Computed values

Formula, Space group, Method, Rms Fermi velocity [×10⁵ m/s]
Y3CBi, Cmcm, r2SCAN meta-GGA, 2.52